Within r2SCAN+rVV10, InZrTe2 (space group R3m) is found to have a worst-axis ρ0λ of 42.7 ×10⁻¹⁶ Ω m².

Within DFT-r2SCAN, orthorhombic Sn₃CaBa (space group Cmce) is found to have a worst-axis ρ0λ of 738 ×10⁻¹⁶ Ω m².

Within DFT-r2SCAN, SrLaIn6 (space group Pmm2) is found to have a worst-axis ρ0λ of 40.8 ×10⁻¹⁶ Ω m².

tetragonal Rh₄La₂LiP₃ (space group P4̄m2) was studied in DFT-r2SCAN, where its worst-axis ρ0λ equals 64.9 ×10⁻¹⁶ Ω m².

Within DFT-r2SCAN, Sr2Pd3SnGe4 (space group P-4m2) is found to have a worst-axis ρ0λ of 35.9 ×10⁻¹⁶ Ω m².

tetragonal CuPt₃La₂P₄ (space group P4̄m2) was studied in DFT-r2SCAN, where its worst-axis ρ0λ equals 54.7 ×10⁻¹⁶ Ω m².

orthorhombic CuFe₅ (space group Cmmm) was studied in DFT-r2SCAN, where its worst-axis ρ0λ equals 10.6 ×10⁻¹⁶ Ω m² and its degree of spin polarization of the current equals 67 %.

Within DFT-r2SCAN, orthorhombic Pd₅Sr₂As₄ (space group Fmmm) is found to have a worst-axis ρ0λ of 31.1 ×10⁻¹⁶ Ω m².

monoclinic Au₄Sr₃Si₂ (space group C2/m) was studied in DFT-r2SCAN, where its worst-axis ρ0λ equals 109 ×10⁻¹⁶ Ω m².

CaNiAl3 (space group P21/m) was studied in DFT-r2SCAN, where its worst-axis ρ0λ equals 24.2 ×10⁻¹⁶ Ω m².

Within DFT-r2SCAN, La4Pt3Au (space group Pmm2) is found to have a worst-axis ρ0λ of 20.9 ×10⁻¹⁶ Ω m².

Within DFT-r2SCAN, rhombohedral GaAg₆MgBa₂ (space group R3̄m) is found to have a worst-axis ρ0λ of 30.6 ×10⁻¹⁶ Ω m².

La2MgIn (space group Pmmm) was studied in DFT-r2SCAN, where its worst-axis ρ0λ equals 24.8 ×10⁻¹⁶ Ω m².

Within DFT-r2SCAN, orthorhombic Pd₂La₃Si₃ (space group Cmcm) is found to have a worst-axis ρ0λ of 65.6 ×10⁻¹⁶ Ω m².

Within DFT-r2SCAN, tetragonal SnGa₃Au₄Ba₂ (space group P4̄m2) is found to have a worst-axis ρ0λ of 39.7 ×10⁻¹⁶ Ω m².

Within DFT-r2SCAN, monoclinic Ni₃CuSe₈ (space group C2/m) is found to have a worst-axis ρ0λ of 22.4 ×10⁻¹⁶ Ω m².

hexagonal AlZrMg (space group P6̄2m) was studied in DFT-r2SCAN, where its worst-axis ρ0λ equals 86.2 ×10⁻¹⁶ Ω m².

Within DFT-r2SCAN, orthorhombic SnPd₁₄Rh (space group Amm2) is found to have a worst-axis ρ0λ of 18.6 ×10⁻¹⁶ Ω m² and a degree of spin polarization of the current of 14 %.

tetragonal PdYAs₂ (space group P4/nmm) was studied in DFT-r2SCAN, where its worst-axis ρ0λ equals 26.6 ×10⁻¹⁶ Ω m².

SrAu2InAl (space group I-4m2) was studied in DFT-r2SCAN, where its worst-axis ρ0λ equals 17.3 ×10⁻¹⁶ Ω m².

Within DFT-r2SCAN, TiNb6Mo3 (space group P21/m) is found to have a worst-axis ρ0λ of 11.8 ×10⁻¹⁶ Ω m².

Within DFT-r2SCAN, L10 MnPd (space group P4/mmm) is found to have a worst-axis ρ0λ of 50.2 ×10⁻¹⁶ Ω m².

Mg3IrPd2In3 (space group P-62m) was studied in DFT-r2SCAN, where its worst-axis ρ0λ equals 16.2 ×10⁻¹⁶ Ω m².

tetragonal NiFeScP₂ (space group I4̄m2) was studied in DFT-r2SCAN, where its worst-axis ρ0λ equals 17.6 ×10⁻¹⁶ Ω m² and its degree of spin polarization of the current equals 43 %.